## Al3P2Sb (I-4m2), -0.8% isotropic strain within the (001) plane
RPBE results
m_e*: 0.36 m_e

## t-ZrO2, ε = +3% along [110], all other strain components zero
GGA-PBEsol results
m_e*: 0.74 m_e

## ZrTiO4 (Pc), +1.5% [100] uniaxial strain
GGA-PBEsol results
remark: doubtful
m_e*: 1.76 m_e

## CaInBr3 (Cmcm)
r²SCAN+rVV10 results
m_e*: 0.52 m_e

## ScAlN2 (R3m), ε = +1.6% along [1-100], all other strain components zero
LDA results
remark: doubtful: the k-points may have missed a band edge, or a crossing of bands
m_e*: 1.72 m_e

## CaAl2Se4 (I-4)
rSCAN results
m_e*: 0.31 m_e

## zinc-blende BAs, -1.2% isotropic strain within the (001) plane
GFN1-xTB (tight binding) results
m_e*: 0.35 m_e

## ceria (CeO2) (Fm-3m)
GGA-PBEsol results
remark: doubtful
m_e*: 3.15 m_e